First-principles data

| Crystal | Symmetry | Functional | Result |
|---|---|---|---|
| CaFe2F10 | Pc | r²SCAN+U | elastic tensor component C11 21.6 GPa; elastic tensor component C12 21.4 GPa; elastic tensor component C13 11.9 GPa; elastic tensor component C22 45.9 GPa; elastic tensor component C23 15.9 GPa; elastic tensor component C33 56.7 GPa |
| SrY(BO3)2 | R-3 | HSE06 hybrid DFT | theoretical spin-resolved band gap (one channel) 7.33 eV |